Computed values

Task: estimate the r²SCAN result for Ni3Co2Fe (space group P21/m, no. 11).
Answer: resistivity times mean free path along worst axis 12.4 ×10⁻¹⁶ Ω m² and spin polarisation of current 72 %